Simulation summary

When TiNb4Te8 [P63/mmc] is calculated with HSE06, the calculated band gap is 0.00 eV.
We ran r²SCAN+rVV10 on KHBr2 [P63/mmc, no. 194] and found that its hole mass (harmonic mean over directions) is 1.419 m_e.
When MgZnSn2As4 (magnesium zinc tin arsenide) [I-4, no. 82] is calculated with r²SCAN+SOC, the calculated band gap is 0.52 eV.
When ScRu4Ge3 [I4/mmm] is calculated with r2SCAN, the interband ε2 (3 eV) is 18 and the interband ε2 (5 eV) is 14.
We ran r²SCAN+rVV10 shifted to the HSE06 gap on KRaVS4 [P21/m] and found that its refractive index at long wavelengths is 2.28, its electronic permittivity is 5.21, its refractive index at 589 nm is 2.50, its birefringence at long wavelengths is 0.104, its birefringence at 589 nm is 0.172 and its onset of direct absorption at 1 per μm is 2.72 eV.
We ran r2SCAN on MgYCuGa intermetallic [F-43m, no. 216] and found that its lowest optical phonon at the zone centre (negative if imaginary) is 99.16 cm⁻¹, its electron-phonon coupling constant λ is 0.396 and its electrons' mean free path at 300 K is 8.642 nm.
We ran r²SCAN+rVV10 shifted to the HSE06 gap on RbSrVS4 [P21/m] and found that its refractive index at 589 nm (at 32° from c) is 2.44, its refractive index at 589 nm (at 14° from a) is 2.56 and its refractive index at 589 nm (along b) is 2.59.
We ran r²SCAN + spin-orbit coupling on CoPt2Cu intermetallic [Pmmm, no. 47] and found that its orbital moments (spins along a, Pt) is 0.054 μB.
We ran r²SCAN+rVV10 on BSe [R3m, no. 160] and found that its shear modulus is 39.4 GPa, its Young's modulus is 94.4 GPa, its Poisson ratio is 0.20, its density is 4.58 g/cm³, its hydrostatic bulk modulus is 29.8 GPa and its universal anisotropy index is 13.
We ran r2SCAN on the S 2p core level of monoclinic Cu2SiS3 (reference: 2H-TaS2, in space group 194) and found that its binding energy from the valence band top is 162.68 eV, its binding energy shift is 1.87 eV, its initial state part of the shift is 1.21 eV and its screening part of the shift is 0.66 eV.
We ran HSE06 on C11H17NO5 [P21, no. 4] and found that its calculated band gap is 5.12 eV.
When Sr2C3 (strontium carbide) [Fdd2, no. 43] is calculated with r2SCAN, the calculated non-polar reference's band gap is 0.76 eV.